Computed values

Task: estimate the r2SCAN result for the strontium palladium oxide SrPdO$_3$ [P6$_3$mc, hexagonal].
Answer: unit cell volume (10 atoms) 139.3 Å³

Task: estimate the r2SCAN+rVV10 result for Gd4CoI5 [P-1].
Answer: unit cell volume (Z = 1) 337.0 Å³ and volume per atom 33.70 Å³

Q: What does PBEsol give for the zirconium tungsten selenide Zr$_3$WSe$_6$ [R$\bar{3}$, rhombohedral]?
A: The unit cell volume (hexagonal axes, Z = 3) is 633.4 Å³.

Q: What does PBE+U give for the rubidium lithium manganese oxide RbLiMnO$_2$ [C2/m, monoclinic]?
A: The unit cell volume (20 atoms) is 302.0 Å³ and the volume per atom is 15.10 Å³.